{"compound": "1T-hafnium(IV) sulfide", "space_group": "No. 164", "system": "free-standing 2D crystal, 3 layers", "method": "r2SCAN+D3(BJ)", "cleaving energy [J/m2]": 0.4}
{"compound": "trigonal Nb2CSe2", "space_group": "No. 164", "system": "free-standing 2D crystal, 1 layer", "method": "rVV10", "cleaving energy [J/m2]": 0.5}
{"compound": "monoclinic In2Te5 (diindium pentatelluride)", "space_group": "No. 12", "system": "free-standing 2D crystal, 1 layer", "method": "HSE06+D3", "cleaving energy [J/m2]": 0.2}
{"compound": "monoclinic ZnPSeS2", "space_group": "No. 12", "system": "free-standing 2D crystal, 2 layers", "method": "r2SCAN+D4", "cleaving energy [J/m2]": 0.2}
{"compound": "orthorhombic Bi2Te3 (dibismuth tritelluride)", "space_group": "No. 62", "system": "free-standing 2D crystal, 1 layer", "method": "HSE06+D3", "cleaving energy [J/m2]": 0.2}
{"compound": "tetragonal Au2BrI", "space_group": "No. 101", "system": "free-standing 2D crystal, 4 layers", "method": "r2SCAN+D3(BJ)", "cleaving energy [J/m2]": 0.3}
{"compound": "hexagonal Ta3TeI7", "space_group": "No. 186", "system": "free-standing 2D crystal, 2 layers", "method": "r2SCAN+D3(BJ)+SOC", "cleaving energy [J/m2]": 0.3}
{"compound": "orthorhombic BiSbTe3", "space_group": "No. 31", "system": "free-standing 2D crystal, 2 layers", "method": "PET-MAD-S 1.6+D3(BJ) (machine-learned potential)", "cleaving energy [J/m2]": 0.4}